1. BaInSi (Imma, no. 74): DFT-r2SCAN electric field gradient (EFG) Vzz at barium nuclei -4.04 ×10²¹ V/m², EFG asymmetry parameter η at the Ba site 0.15, magnitude of CQ(Ba) 23.1 MHz, highest Ba NQR frequency 11.6 MHz, electric field gradient (EFG) Vzz at indium nuclei 6.42 ×10²¹ V/m², EFG asymmetry parameter η at the In site 0.49
2. Sr2PuRuO6 (P21/c, no. 14): r²SCAN+U electric field gradient (EFG) Vzz at strontium nuclei -4.63 ×10²¹ V/m², EFG asymmetry parameter η at the Sr site 0.25, magnitude of CQ(Sr) 34.1 MHz, highest Sr NQR frequency 5.66 MHz, electric field gradient (EFG) Vzz at ruthenium nuclei 13.5 ×10²¹ V/m², EFG asymmetry parameter η at the Ru site 0.20
3. NaVTeO6 (P-31c, no. 163): DFT-r2SCAN electric field gradient (EFG) Vzz at sodium nuclei -0.126 ×10²¹ V/m², EFG asymmetry parameter η at the Na site 0.00, magnitude of CQ(Na) 0.316 MHz, highest Na NQR frequency 0.158 MHz, electric field gradient (EFG) Vzz at vanadium nuclei 0.90 ×10²¹ V/m², EFG asymmetry parameter η at the V site 0.00
4. Ta2Pd5Pt5 (C2/m, no. 12): DFT-r2SCAN electric field gradient (EFG) Vzz at tantalum nuclei 6.67 ×10²¹ V/m², magnitude of CQ(Ta) 511 MHz, highest Ta NQR frequency 109 MHz
5. Ba2ScGeS5 (Cmc21, no. 36): r²SCAN+rVV10 electric field gradient (EFG) Vzz at scandium nuclei 3.02 ×10²¹ V/m², EFG asymmetry parameter η at the Sc site 0.95, magnitude of CQ(Sc) 16.1 MHz, highest Sc NQR frequency 3.11 MHz, electric field gradient (EFG) Vzz at germanium nuclei -8.07 ×10²¹ V/m², EFG asymmetry parameter η at the Ge site 0.65
6. Fe2IrSi (P4mm, no. 99): DFT-r2SCAN electric field gradient (EFG) Vzz at silicon nuclei -1.46 ×10²¹ V/m², EFG asymmetry parameter η at the Si site 0.00
7. Ca3Ni2Sn2 (Pbcm, no. 57): DFT-r2SCAN electric field gradient (EFG) Vzz at nickel nuclei 3.55 ×10²¹ V/m², EFG asymmetry parameter η at the Ni site 0.62, magnitude of CQ(Ni) 13.9 MHz, highest Ni NQR frequency 7.40 MHz
8. MnSnF6 (P312): r²SCAN+U electric field gradient (EFG) Vzz at fluorine nuclei 12.8 ×10²¹ V/m², EFG asymmetry parameter η at the F site 0.18